Simulation summary

Calculations on cadmium tin arsenide (CdSn$_2$As$_2$) (space group Pc) with r²SCAN+rVV10 yield a total magnetic moment of 0.00 μB/formula unit.
With r2SCAN, we obtain for the Ca-Fe compound CaFe$_5$ (space group P6/mmm) (remark: another spin order may be lower) a total magnetic moment of 13.20 μB/formula unit.
Calculations on lithium titanium platinum arsenide (LiTi$_2$Pt$_3$As$_3$) (space group Imm2) with r2SCAN yield a total magnetic moment of 0.00 μB/formula unit.
With r2SCAN, we obtain for MnFeGa (space group P63/mmc) a total magnetic moment of 5.99 μB/formula unit.
Calculations on barium palladium phosphide (BaPdP) (space group P2$_1$3) with r2SCAN yield a total magnetic moment of 0.00 μB/formula unit.
With r2SCAN, we obtain for the Sm-Co-Ga compound Sm$_2$Co$_5$Ga$_2$ (space group R$\bar{3}$m) (remark: 4f moments left out) a total magnetic moment of 2.48 μB/formula unit.
Calculations on CaMgSiO4·H2O (space group Cc) with r²SCAN+rVV10 yield a total magnetic moment of 0.00 μB/formula unit.
Calculations on strontium molybdenum fluoride (SrMoF$_6$) (space group R$\bar{3}$) with optB88-vdW yield a total magnetic moment of 2.0 μB/formula unit.
With r²SCAN+rVV10, we obtain for niobium palladium telluride (Nb$_2$PdTe$_6$) (space group C2/m) a total magnetic moment of 0.00 μB/formula unit.
With r2SCAN, we obtain for strontium aluminum oxide (SrAl$_2$O$_4$) (space group P2$_1$) a total magnetic moment of 0.00 μB/formula unit.
With r2SCAN, we obtain for CuCo2As2O8 (space group P-1) (remark: other calculations of this phase find no net moment) a total magnetic moment of 7.00 μB/formula unit.
Calculations on calcium iridium gallium germanide (CaIr$_3$GaGe) (space group P$\bar{6}$m2) with r2SCAN yield a total magnetic moment of 0.00 μB/formula unit.